{"compound": "Gd3ZnO", "space_group": "Pm-3m", "method": "r2SCAN+rVV10", "volume of the conventional unit cell (5 atoms) [Å³]": 107.4, "volume per atom [Å³]": 21.48}
{"compound": "CdPbTe2", "space_group": "P3m1, trigonal", "method": "GGA-PBE", "volume of the conventional unit cell [Å³]": 666.7, "number of atoms in the cell": 16}
{"compound": "AuGaTe2", "space_group": "R3m, rhombohedral", "method": "GGA-PBEsol", "volume of the conventional unit cell (hexagonal axes) [Å³]": 361.8, "number of formula units Z": 3}
{"compound": "Al6AsP2Sb3", "space_group": "Cm, monoclinic", "method": "GGA-PBEsol", "volume of the conventional unit cell [Å³]": 602.0, "number of formula units Z": 2}
{"compound": "Cu3KSe3", "space_group": "Pm-3n, cubic", "method": "r2SCAN+rVV10", "volume of the conventional unit cell [Å³]": 304.9, "number of formula units Z": 2}
{"compound": "Hf3Se8Sn", "space_group": "P-3m1, trigonal", "method": "LDA", "volume of the conventional unit cell [Å³]": 287.7, "number of atoms in the cell": 12}
{"compound": "NbP2Ta", "space_group": "Pc, monoclinic", "method": "PET-MAD-S 1.6 (machine-learned potential)", "volume of the conventional unit cell [Å³]": 126.9, "number of formula units Z": 2, "volume per atom [Å³]": 15.86}
{"compound": "GaSbAl4N2P4", "space_group": "Cm", "method": "PET-OMAD-S (machine-learned potential)", "volume of the conventional unit cell (Z = 2) [Å³]": 424.9}
{"compound": "BaHfMgO6Ti", "space_group": "F-43m, cubic", "method": "MACE-MPA-0+D3(BJ) (machine-learned potential)", "volume of the conventional unit cell [Å³]": 516.5, "number of atoms in the cell": 40}
{"compound": "CrI6O18Rb2", "space_group": "P-1, triclinic", "method": "PBE+U", "volume of the conventional unit cell (27 atoms) [Å³]": 458.7}
{"compound": "BiS4Ta", "space_group": "I41/a, tetragonal", "method": "GGA-PBEsol", "volume of the conventional unit cell [Å³]": 556.3, "number of formula units Z": 4, "volume per atom [Å³]": 23.18}
{"compound": "N4Nb4OS3", "space_group": "P1, triclinic", "method": "MACE-MPA-0 (machine-learned potential)", "volume of the conventional unit cell (Z = 1) [Å³]": 172.1, "volume per atom [Å³]": 14.34}
{"compound": "ordered Na0.5Li0.5S", "space_group": "P3m1, trigonal", "method": "PET-OMat-S (machine-learned potential)", "volume of the conventional unit cell (8 atoms) [Å³]": 157.7}
{"compound": "C24H56BiI9N4", "space_group": "P-1, triclinic", "method": "r²SCAN", "remark": "doubtful: the cell isn't fully relaxed", "volume of the conventional unit cell [Å³]": 1207, "number of atoms in the cell": 94}
{"compound": "Ca2ScIn3O8", "space_group": "Cm", "method": "GGA-PBEsol", "volume of the conventional unit cell (Z = 2) [Å³]": 345.9}
{"compound": "GaAlBN3", "space_group": "P3m1", "method": "rev-vdW-DF2", "volume of the conventional unit cell [Å³]": 163.4, "number of atoms in the cell": 12}
{"compound": "CuAlCOCl4", "space_group": "P-1", "method": "LDA", "volume of the conventional unit cell [Å³]": 337.0, "number of formula units Z": 2}
{"compound": "CsH2I", "space_group": "Pmmn, orthorhombic", "method": "SevenNet-l3i5+D3(BJ) (machine-learned potential)", "volume of the conventional unit cell (Z = 2) [Å³]": 237.9}
{"compound": "CoO13Te6", "space_group": "R-3, rhombohedral", "method": "r2SCAN+U", "volume of the conventional unit cell (hexagonal axes) [Å³]": 1727, "number of formula units Z": 6}
{"compound": "AuBr2CsI", "space_group": "Fmmm, orthorhombic", "method": "GGA-PBE", "volume of the conventional unit cell [Å³]": 1595, "number of atoms in the cell": 40}
{"compound": "FeSi-type CoSi", "method": "r²SCAN", "volume of the conventional unit cell (Z = 4) [Å³]": 84.21}
{"compound": "ZrAuCl6", "space_group": "P-1", "method": "rVV10", "volume of the conventional unit cell [Å³]": 202.7, "number of formula units Z": 1, "volume per atom [Å³]": 25.34}
{"compound": "Li2NbNi9Sb2Zn4", "space_group": "I4/mmm, tetragonal", "method": "r²SCAN", "volume of the conventional unit cell [Å³]": 478.1, "number of atoms in the cell": 36}
{"compound": "AgCu4NiIn2", "space_group": "Pm", "method": "LDA", "volume of the conventional unit cell (Z = 1) [Å³]": 110.3, "volume per atom [Å³]": 13.79}